r2SCAN predicts that Y₈CoIr₂ in C2/m has an energy above hull of 90 meV/atom, a cohesive energy of 5.09 eV/atom, a states at Fermi level of 0.87 per eV per atom, an unenhanced Sommerfeld coefficient of 22.4 mJ/(mol K²), a density of 6.15 g/cm³ and a formation energy with spin-orbit coupling of -0.359 eV/atom.

r2SCAN gives Sc₂AlSn₂ in Immm an energy above hull of 136 meV/atom, a cohesive energy of 4.09 eV/atom, a states at Fermi level of 0.49 per eV per atom, an unenhanced Sommerfeld coefficient of 5.75 mJ/(mol K²), a density of 5.22 g/cm³ and a formation energy with spin-orbit coupling of -0.459 eV/atom.

r2SCAN+rVV10 gives amorphous Si50La33Ti17 oxide (remark: a learned potential made the glass) a vibrational entropy at 300 K of 2.20 k_B per atom and a zero-point energy of 83.2 meV/atom.

r2SCAN predicts that Cs₂Na₂IrO₄ in C2/m has a vibrational entropy (50 K) of 41.4 J/(mol K), a vibrational entropy (100 K) of 107.1 J/(mol K), a vibrational entropy (200 K) of 209.7 J/(mol K), a vibrational entropy (298 K) of 282.6 J/(mol K), a vibrational entropy (600 K) of 426.6 J/(mol K) and a vibrational entropy (1000 K) of 538.2 J/(mol K).

r2SCAN predicts that Fe₂RhAu in Pmmm has an energy above hull of 114 meV/atom, a cohesive energy of 4.58 eV/atom, a states at Fermi level of 0.72 per eV per atom, an unenhanced Sommerfeld coefficient of 6.84 mJ/(mol K²), a density of 12.03 g/cm³ and a formation energy with spin-orbit coupling of -0.047 eV/atom.

PBEsol+DMFT gives Ni6Co5Al in Immm an electronic heat capacity coefficient γ of 204.0 mJ/(mol K²).

r2SCAN predicts that V₂Ga in I4/mmm has an energy above hull of 35 meV/atom, a cohesive energy of 4.31 eV/atom, a states at Fermi level of 1.11 per eV per atom, an unenhanced Sommerfeld coefficient of 7.86 mJ/(mol K²) and a density of 6.81 g/cm³.

r2SCAN predicts that TlFe₂S₃ in P2₁/m has a vibrational entropy (50 K) of 48.6 J/(mol K), a vibrational entropy (100 K) of 96.0 J/(mol K), a vibrational entropy (200 K) of 169.2 J/(mol K), a vibrational entropy (298 K) of 221.4 J/(mol K), a vibrational entropy (600 K) of 321.0 J/(mol K) and a vibrational entropy (1000 K) of 396.0 J/(mol K).

r2SCAN predicts that ordered BaIn₂.₅Al₁.₅ in P4̄m2 has an energy above hull of 15 meV/atom, a cohesive energy of 3.10 eV/atom, a states at Fermi level of 0.21 per eV per atom, an unenhanced Sommerfeld coefficient of 2.50 mJ/(mol K²) and a density of 5.60 g/cm³.

hybrid HSE06, quasi-harmonic to first order, at constant pressure, with the electrons' part, if any gives NiF2 in Pbcn a heat capacity at constant pressure at 300 K by HSE06 of 63.9 J/(mol K). Experiment gives NiF2 (P42/mnm) a heat capacity of 64.1 J/(mol K) (298 K).

PBEsol+DMFT predicts that Y₂Ru₃Cu in R3̄m has an electronic heat capacity coefficient γ of 17.946 mJ/(mol K²).

a learned potential, harmonic, on a structure that the potential relaxed and DFT didn't predicts that BaCa₂P₂ in P3̄m1 has a ratio of the lowest phonon gap's upper edge to its lower (1 if there is no gap) by a learned potential of 1, a zero-point energy by a learned potential of 32.1 meV per atom and a vibrational entropy at 298 K by a learned potential of 166.0 J/(mol K).

PBEsol+DMFT gives HfPtVS6 in P-31m an electronic heat capacity coefficient γ of 29.745 mJ/(mol K²).

r2SCAN+rVV10 predicts that NaPdNpSe3 in P21/m has an energy above hull of 96 meV/atom, a cohesive energy of 4.29 eV/atom, a states at Fermi level of 0.26 per eV per atom, an unenhanced Sommerfeld coefficient of 3.72 mJ/(mol K²), a density of 6.69 g/cm³ and a formation energy with spin-orbit coupling of -1.189 eV/atom.

r2SCAN+U predicts that Mg14NiVO16 in P4/mmm has a vibrational entropy (50 K) of 6 J/(mol K), a vibrational entropy (100 K) of 48 J/(mol K), a vibrational entropy (200 K) of 240 J/(mol K), a vibrational entropy (298 K) of 445 J/(mol K), a vibrational entropy (600 K) of 918 J/(mol K) and a vibrational entropy (1000 K) of 1309 J/(mol K).

r2SCAN gives Zr₃Co₂Ru in Cmmm an energy above hull of 8 meV/atom, a cohesive energy of 5.91 eV/atom, a states at Fermi level of 0.51 per eV per atom, an unenhanced Sommerfeld coefficient of 7.14 mJ/(mol K²) and a density of 8.10 g/cm³.